First-principles data

r²SCAN gives MgS4TiY (Imma) an atomic volume of 22.3 Å³ per atom.
r²SCAN predicts that Mg7Ga4 (P-6m2) has an atomic volume of 20.0 Å³ per atom.
PET-OMat-S (machine-learned potential) predicts that AlMo (Cmcm) has an atomic volume of 15.3 Å³ per atom.
r2SCAN+rVV10 gives C18H14Cl2N2Pt (C2/c) an atomic volume of 10.4 Å³ per atom.
PBEsol gives Ni2SbZn (Fm-3m) an atomic volume of 13.5 Å³ per atom.
r²SCAN gives Dy3Ga3Ru (C2/m) an atomic volume of 21.7 Å³ per atom.
PBEsol gives Ga5In2PSb6 (R3m) (under 1.5 GPa pressure) an atomic volume of 28.2 Å³ per atom.
r²SCAN predicts that C3Cr4P3V2 (C2/c) has an atomic volume of 10.9 Å³ per atom.
r2SCAN+rVV10 gives CuInMgTe3 (Cm) an atomic volume of 31.0 Å³ per atom.
r2SCAN+rVV10 gives K2PuS6Sc2 (C2/m) an atomic volume of 25.6 Å³ per atom.
r2SCAN+U predicts that BaCuFeGdO5 (P4mm) has an atomic volume of 13.0 Å³ per atom.
r²SCAN gives AuY2Zn (P4/mmm) an atomic volume of 22.8 Å³ per atom.